Calculated properties

| Compound | Symmetry | System | Theory | Remark | Result |
|---|---|---|---|---|---|
| Cs<sub>2</sub>H<sub>4</sub>TeO<sub>6</sub> | #15 | - | r2SCAN+rVV10 | - | electron effective mass m* 0.55 m_e |
| Cs<sub>2</sub>NaSbS<sub>4</sub> | #70 | 121Sb Mössbauer spectroscopy | r2SCAN+rVV10 | - | Sb Mössbauer shift δ (w.r.t. InSb) 3.03 mm/s; electric quadrupole interaction parameter eQV_zz for antimony 0.78 mm/s; electric field gradient V<sub>zz</sub> at Sb 1.78 ×10²¹ V/m²; EFG asymmetry parameter η at the Sb site 0.98 |
| Y<sub>2</sub>GeO<sub>4</sub>(CO<sub>3</sub>) | #2 | - | r²SCAN | - | effective mass of holes in a direction inclined at 14° to [111] 4.3 m_e; effective mass of holes in a direction inclined at 11° to [1−10] 13 m_e; hole effective mass at 11° from the c axis 37 m_e |
| K<sub>2</sub>Cu(CO<sub>3</sub>)<sub>2</sub> | #43 | - | r2SCAN and HSE06 | - | ion-clamped dielectric constant 2.47; ε<sub>ion</sub> 2.85; n 1.57; linear birefringence 0.173; below-gap reflectance 0.049; high-frequency polarizability α<sub>∞</sub> 12.1 Å³ per formula unit |
| FeAuO | #8 | - | r²SCAN | - | ρλ figure of merit along the worst transport axis 409 ×10⁻¹⁶ Ω m²; spin polarization of the current 70 % |
| HgCd3Cl8 | R-3m | Hg vacancy | r2SCAN+rVV10 with HSE06 band edges | further charges may be stable | no. of unpaired electrons for defect charge +1 1; no. of unpaired electrons for defect charge 0 0.00; no. of unpaired electrons for defect charge -2 0.00 |
| trirutile Ta<sub>2</sub>VO<sub>6</sub> | - | - | SCAN0 | not the ground state | calculated widest band gap in the vicinity of the Fermi level 2.332 eV; calculated electronic gap between occupied and empty levels 2.332 eV; largest on-site spin moment 2.593 Bohr magnetons |
| Mg<sub>2</sub>ZnN<sub>2</sub> | #194 | - | r²SCAN | - | bulk modulus 130 GPa |
| NaGaO2 | Pna21 | Mg on Ga's site, in the growth that favours it most | r2SCAN with HSE06 band edges | further charges may be stable | formation energy at the VBM for charge state +2 1.47 eV; formation energy at the VBM for charge state +1 1.68 eV; formation energy at the VBM for charge state -1 3.33 eV |
| ZnNi4O5 | Immm | at 600 K | r2SCAN+U | - | a-axis κ<sub>ph</sub> within one 100 nm crystallite 6.5 W/(m K); lattice thermal conductivity κ<sub>L</sub> of an individual 100 nm crystallite along the b axis 5.9 W/(m K); single-grain lattice thermal conductivity κ<sub>l</sub> (c axis, 100 nm grain) 5.1 W/(m K) |
| NiGaO<sub>3</sub> | #148 | - | PBEsol | - | lattice parameter a 4.945 angstrom; lattice parameter c 13.21 angstrom; theoretical density 6.283 g/cm^3; average nearest-neighbour interatomic distance 1.925 angstrom; minimum distance between any two atoms 1.922 angstrom |
| Pm-3m YMg(100) on Fm-3m MnS(100) | - | - | r2SCAN+rVV10 | - | shortest nearest-neighbor distance across the interface 2.66 angstrom; interface dipole Δ -0.48 eV |
| Au<sub>3</sub>In<sub>2</sub>Sb<sub>2</sub> | #12 | - | r²SCAN | metallic, and in good metals electrons carry most of the heat | K/μ 3.67; longitudinal acoustic velocity 3.11 km s⁻¹; shear-wave speed c<sub>s</sub> 1.39 km s⁻¹; Debye-averaged speed of sound 1.57 km s⁻¹; Debye temp. 162 K; glass limit of κ<sub>lat</sub> 0.39 W/(m K) |
| Mg2Zn2STe3 | R3m | - | PET-OMAD-S (machine-learned potential) | - | G<sub>Hill</sub> 16.31 GPa; VRH Young's modulus 43.48 GPa; stiffness matrix element C11 65.67 GPa; stiffness matrix element C12 30.53 GPa; stiffness matrix element C13 28.69 GPa; stiffness matrix element C33 84.62 GPa |
| Ta5Nb3O12 | P1 | - | mBJ | - | calculated band gap 0.76 eV |
| Y<sub>3</sub>Au<sub>4</sub>Ga<sub>2</sub> | #12 | - | r²SCAN | - | Y 4d projected DOS at the Fermi level (states/eV per Y atom) 0.66; Au 5d projected DOS at the Fermi level (states/eV per Au atom) 0.079; Ga 4s projected DOS at the Fermi level (states/eV per Ga atom) 0.030; Ga 4p projected DOS at the Fermi level (states/eV per Ga atom) 0.52 |
| half-Heusler ZrPdSn | - | - | HSE06 + spin-orbit coupling | - | undoped conductivity σ divided by scattering time τ at room temperature 1.9e-05 ×10¹⁸ per Ω m s; undoped conductivity σ divided by scattering time τ at 600 K 0.025 ×10¹⁸ per Ω m s; undoped conductivity σ divided by scattering time τ at 900 K 0.35 ×10¹⁸ per Ω m s |
| Y<sub>2</sub>In<sub>2</sub>BN<sub>5</sub> | #166 | - | PBEsol | - | lowest zone-center optical phonon frequency (negative if imaginary) -502.1 cm⁻¹ |
| Na₃AuTe₂ | R3̄c | - | r2SCAN+rVV10 | - | average Bader charge of Na 0.84 e; average Bader charge of Au -0.54 e; average Bader charge of Te -0.99 e |
| NdNpO4 | R-3m | - | r²SCAN | - | hole effective density of states (Nv) at room temperature 3.8e+19 cm^-3; spacing between the uppermost valence band and the next one of like spin 0.52 eV; energy separation between the spin-up and spin-down valence-band maxima 1.73 eV |
| Pb(OH)I | #62 | - | r²SCAN | - | Fröhlich polaron constant α of conduction electrons 3.25; electron polaron binding energy 64 meV; polaron effective mass m*<sub>p</sub> (electron) 1.3 m_e; average LO phonon energy 19 meV |
| Ta<sub>3</sub>NbS<sub>8</sub> | #166 | - | r²SCAN | - | N(E) within ~0.4 eV of E<sub>F</sub> 0.472 states/eV per atom |
| MgCd3SeTe3 | R3m | - | HSE06 | doubtful: it includes the strain energy of another functional's geometry | formation energy per atom -0.75 eV/atom |
| Ni2Sc2O7 | Fd-3m | self-trapped hole | r²SCAN | no self-trapped carrier was found | E<sub>ST</sub> 0.00 eV |
| WO3 | P21/c | interstitial Cu, in the growth that favours it most | r2SCAN with HSE06 band edges | further charges may be stable | formation energy at the VBM for charge state +2 -3.85 eV; formation energy at the VBM for charge state +1 -1.88 eV |
| Ca<sub>2</sub>InGa<sub>3</sub>Al<sub>4</sub> | #115 | - | r²SCAN | - | Ca 3d projected DOS at the Fermi level (states/eV per Ca atom) 0.19; In 5s projected DOS at the Fermi level (states/eV per In atom) 0.062; In 5p projected DOS at the Fermi level (states/eV per In atom) 0.17; Ga 4s projected DOS at the Fermi level (states/eV per Ga atom) 0.066; Ga 4p projected DOS at the Fermi level (states/eV per Ga atom) 0.21; Al 3p projected DOS at the Fermi level (states/eV per Al atom) 0.17 |
| YICl | C2/m | - | r2SCAN+rVV10 | - | formation energy relative to the convex hull 44 meV per atom; atomization energy per atom 4.30 eV/atom; theoretical density 4.44 g/cm^3; heat of formation with spin-orbit effects included -1.917 eV/atom |
| Rb<sub>2</sub>SnAs<sub>2</sub> | #72 | p-type conduction | r2SCAN + spin-orbit coupling | The undoped crystal's own electrons and holes change the coefficient by 10 μV/K or more up to 10¹⁸ per cm³ at 900 K, and the second set's often at heavier doping and lower temperature too. Those values hang on the gap, and on giving electrons and holes the same relaxation time. r2SCAN usually makes a gap too narrow | maximum PF/τ at room temperature 5.8 ×10¹⁰ W/(m K² s); maximum PF/τ at 600 K 13 ×10¹⁰ W/(m K² s); maximum PF/τ at 900 K 19 ×10¹⁰ W/(m K² s) |
| AcIBrF | R3m | - | HSE06 | - | calculated minimum direct energy gap 4.58 eV; calculated band-gap energy (incl. SOC) 4.18 eV; calculated minimum direct band gap with spin-orbit coupling 4.22 eV |
| Rb<sub>2</sub>YbBr<sub>4</sub> | #139 | - | r²SCAN | - | r²SCAN energy gap without spin-orbit interaction 0.64 eV |
| film of MnPt(001) (P4/mmm) on WSe<sub>2</sub>(0001) (P6<sub>3</sub>/mmc) | - | - | r2SCAN+rVV10 | this method failed a lab check: work of separation | work of separation 1.12 J/m^2 |
| CsLi<sub>2</sub>Cl<sub>3</sub> | #60 | - | r2SCAN+rVV10 | - | shear modulus of elasticity 9.1 GPa; Young modulus 23.9 GPa; lateral contraction ratio ν 0.31; theoretical density 2.78 g/cm^3; bulk modulus under hydrostatic loading 21.0 GPa; A^U 1.1 |